First-principles data

Compound & Theory & Result \\
\hline
surface with Cl–Si(O)–NH–Si–Cl dimers under +1% applied strain & PBE & E$_{strain}$ + E$_{steric}$ 0.82 eV per dimer; ionization energy (IE) 5.24 eV \\
H$_{3}$CO-Si(CH$_{2}$)(O)-O-Si-CCH dimer structure (ε = +2%) & PBE & E$_{strain}$ + E$_{steric}$ 1.35 eV per dimer \\
dimerized surface made up of HCC–Si(O)(O)–CH$_{2}$–Si–H units & PBE & E$_{strain}$ + E$_{steric}$ 0.79 eV per dimer; ionization energy (IE) 3.65 eV \\
HO–Si(O)–O–Si–CCH dimers at +0.5% strain & PBE & E$_{strain}$ + E$_{steric}$ 0.48 eV per dimer \\